When non-crystalline Si<sub>29.1</sub>Ca<sub>9.2</sub>O<sub>50.6</sub>N<sub>11.1</sub> is calculated with r2SCAN+rVV10 (remark: a learned potential made the glass; this method failed its lab check; its conductivities tend to be low), the thermal conductivity (Allen-Feldman, 600 K) is 1.08 W m⁻¹ K⁻¹.
When a-Si0.91Ca0.09O1.184N0.484 is calculated with r2SCAN+rVV10 (remark: a learned potential made the glass; this method failed its lab check; its conductivities tend to be low), the thermal conductivity (Allen-Feldman, 100 K) is 0.445 W m⁻¹ K⁻¹, the thermal conductivity (Allen-Feldman, 150 K) is 0.655 W m⁻¹ K⁻¹, the thermal conductivity (Allen-Feldman, 200 K) is 0.807 W m⁻¹ K⁻¹, the thermal conductivity (Allen-Feldman, 250 K) is 0.918 W m⁻¹ K⁻¹, the thermal conductivity (Allen-Feldman, 400 K) is 1.12 W m⁻¹ K⁻¹ and the thermal conductivity (Allen-Feldman, 500 K) is 1.19 W m⁻¹ K⁻¹.
When amorphous Al71Ti29 oxide is calculated with r2SCAN+rVV10 (remark: a learned potential made the glass; this method failed its lab check; its conductivities tend to be low), the thermal conductivity (Allen-Feldman, 600 K) is 1.73 W m⁻¹ K⁻¹.
We ran r2SCAN+rVV10 on non-crystalline Hf-Si-Ba-Al-O (cation ratio Hf:Si:Ba:Al = 67:14:13:6) (remark: a learned potential made the glass; this method failed its lab check; its conductivities tend to be low) and found that its thermal conductivity (Allen-Feldman, 100 K) is 0.336 W m⁻¹ K⁻¹, its thermal conductivity (Allen-Feldman, 150 K) is 0.454 W m⁻¹ K⁻¹, its thermal conductivity (Allen-Feldman, 200 K) is 0.543 W m⁻¹ K⁻¹, its thermal conductivity (Allen-Feldman, 250 K) is 0.610 W m⁻¹ K⁻¹, its thermal conductivity (Allen-Feldman, 400 K) is 0.719 W m⁻¹ K⁻¹ and its thermal conductivity (Allen-Feldman, 500 K) is 0.753 W m⁻¹ K⁻¹.
We ran r2SCAN+rVV10 on non-crystalline Pb/Nb-doped TiO<sub>2</sub> (8 cation % Pb and 7 cation % Nb) (remark: a learned potential made the glass; this method failed its lab check; its conductivities tend to be low) and found that its thermal conductivity (Allen-Feldman, 100 K) is 0.479 W m⁻¹ K⁻¹, its thermal conductivity (Allen-Feldman, 150 K) is 0.709 W m⁻¹ K⁻¹, its thermal conductivity (Allen-Feldman, 200 K) is 0.876 W m⁻¹ K⁻¹, its thermal conductivity (Allen-Feldman, 250 K) is 0.995 W m⁻¹ K⁻¹, its thermal conductivity (Allen-Feldman, 400 K) is 1.19 W m⁻¹ K⁻¹ and its thermal conductivity (Allen-Feldman, 500 K) is 1.25 W m⁻¹ K⁻¹.
We ran r2SCAN+rVV10 on non-crystalline Si-Al-Sr-O (cation ratio Si:Al:Sr = 73:15:12) (remark: a learned potential made the glass; this method failed its lab check; its conductivities tend to be low) and found that its thermal conductivity (Allen-Feldman, 600 K) is 1.07 W m⁻¹ K⁻¹.
We ran r2SCAN+rVV10 on non-crystalline germanium-antimony-sulfur (38 at.% Ge, 19 at.% Sb and 43 at.% S) (remark: a learned potential made the glass; this method failed its lab check; its conductivities tend to be low) and found that its thermal conductivity (Allen-Feldman, 600 K) is 0.212 W m⁻¹ K⁻¹.
We ran r2SCAN+rVV10 on non-crystalline germanium-selenium (28 at.% Ge and 72 at.% Se) (remark: a learned potential made the glass; this method failed its lab check; its conductivities tend to be low) and found that its thermal conductivity (Allen-Feldman, 100 K) is 0.128 W m⁻¹ K⁻¹, its thermal conductivity (Allen-Feldman, 150 K) is 0.138 W m⁻¹ K⁻¹, its thermal conductivity (Allen-Feldman, 200 K) is 0.143 W m⁻¹ K⁻¹, its thermal conductivity (Allen-Feldman, 250 K) is 0.145 W m⁻¹ K⁻¹, its thermal conductivity (Allen-Feldman, 400 K) is 0.148 W m⁻¹ K⁻¹ and its thermal conductivity (Allen-Feldman, 500 K) is 0.149 W m⁻¹ K⁻¹.
We ran r2SCAN+rVV10 on non-crystalline ZTO (Sn:Zn = 55:45) (remark: a learned potential made the glass; this method failed its lab check; its conductivities tend to be low) and found that its thermal conductivity (Allen-Feldman, 600 K) is 0.932 W m⁻¹ K⁻¹.
When non-crystalline Ti-Pb-O (cation ratio Ti:Pb = 73:27) is calculated with r2SCAN+rVV10 (remark: a learned potential made the glass; this method failed its lab check; its conductivities tend to be low), the thermal conductivity (Allen-Feldman, 600 K) is 1.00 W m⁻¹ K⁻¹.
We ran r2SCAN+rVV10 on non-crystalline antimony-tellurium-selenium (16 at.% Sb, 69 at.% Te and 15 at.% Se) (remark: a learned potential made the glass; this method failed its lab check; its conductivities tend to be low) and found that its thermal conductivity (Allen-Feldman, 100 K) is 0.140 W m⁻¹ K⁻¹, its thermal conductivity (Allen-Feldman, 150 K) is 0.145 W m⁻¹ K⁻¹, its thermal conductivity (Allen-Feldman, 200 K) is 0.147 W m⁻¹ K⁻¹, its thermal conductivity (Allen-Feldman, 250 K) is 0.148 W m⁻¹ K⁻¹, its thermal conductivity (Allen-Feldman, 400 K) is 0.149 W m⁻¹ K⁻¹ and its thermal conductivity (Allen-Feldman, 500 K) is 0.149 W m⁻¹ K⁻¹.
When non-crystalline Ta-Hf-Al-O (cation ratio Ta:Hf:Al = 50:28:22) is calculated with r2SCAN+rVV10 (remark: a learned potential made the glass; this method failed its lab check; its conductivities tend to be low), the thermal conductivity (Allen-Feldman, 600 K) is 0.912 W m⁻¹ K⁻¹.
We ran r2SCAN+rVV10 on non-crystalline Hf-Ti-La-Si-O (cation ratio Hf:Ti:La:Si = 42:35:18:5) (remark: a learned potential made the glass; this method failed its lab check; its conductivities tend to be low) and found that its thermal conductivity (Allen-Feldman, 600 K) is 0.946 W m⁻¹ K⁻¹.
We ran r2SCAN+rVV10 on non-crystalline Si<sub>33.9</sub>Zr<sub>3.8</sub>O<sub>36.1</sub>N<sub>26.2</sub> (remark: a learned potential made the glass; this method failed its lab check; its conductivities tend to be low) and found that its thermal conductivity (Allen-Feldman, 100 K) is 0.423 W m⁻¹ K⁻¹, its thermal conductivity (Allen-Feldman, 150 K) is 0.640 W m⁻¹ K⁻¹, its thermal conductivity (Allen-Feldman, 200 K) is 0.801 W m⁻¹ K⁻¹, its thermal conductivity (Allen-Feldman, 250 K) is 0.921 W m⁻¹ K⁻¹, its thermal conductivity (Allen-Feldman, 400 K) is 1.14 W m⁻¹ K⁻¹ and its thermal conductivity (Allen-Feldman, 500 K) is 1.22 W m⁻¹ K⁻¹.
When non-crystalline Ti-La-Si-O (cation ratio Ti:La:Si = 50:26:24) is calculated with r2SCAN+rVV10 (remark: a learned potential made the glass; this method failed its lab check; its conductivities tend to be low), the thermal conductivity (Allen-Feldman, 100 K) is 0.407 W m⁻¹ K⁻¹, the thermal conductivity (Allen-Feldman, 150 K) is 0.570 W m⁻¹ K⁻¹, the thermal conductivity (Allen-Feldman, 200 K) is 0.688 W m⁻¹ K⁻¹, the thermal conductivity (Allen-Feldman, 250 K) is 0.773 W m⁻¹ K⁻¹, the thermal conductivity (Allen-Feldman, 400 K) is 0.915 W m⁻¹ K⁻¹ and the thermal conductivity (Allen-Feldman, 500 K) is 0.961 W m⁻¹ K⁻¹.
We ran r2SCAN+rVV10 on amorphous Zn50In40Sn10 oxide (remark: a learned potential made the glass; this method failed its lab check; its conductivities tend to be low) and found that its thermal conductivity (Allen-Feldman, 600 K) is 0.861 W m⁻¹ K⁻¹.